{"formula": "InAl4N5", "sg": "I-4", "xc": "PBEsol", "cell volume V [Å³]": 226.3, "number of formula units Z": 2}
{"formula": "YLuAl4C4", "sg": "P4/m", "xc": "PBEsol", "cell volume V [Å³]": 146.9, "number of atoms in the cell": 10}
{"formula": "CuPt-ordered In0.5Ga0.5P", "sg": "R3m", "xc": "optB88-vdW", "cell volume V (hexagonal axes, 12 atoms) [Å³]": 289.9, "volume per atom [Å³]": 24.16}
{"formula": "CaAg2Ga", "sg": "R-3m", "xc": "LDA", "cell volume V (hexagonal axes) [Å³]": 238.5, "number of formula units Z": 3}
{"formula": "Cr2 O6 U1", "sg": "P-31m", "xc": "r2SCAN+U", "cell volume V [Å³]": 100.4, "number of atoms in the cell": 9}
{"formula": "Ba2 Cu1", "sg": "I4/mmm", "xc": "PBEsol", "cell volume V (6 atoms) [Å³]": 221.3}
{"formula": "Hf1 Mg2 Ni3", "sg": "P-3m1", "xc": "r2SCAN", "cell volume V [Å³]": 86.58, "number of atoms in the cell": 6}
{"formula": "half-Heusler LiZnAs", "sg": "F-43m", "xc": "LDA", "cell volume V (12 atoms) [Å³]": 194.7}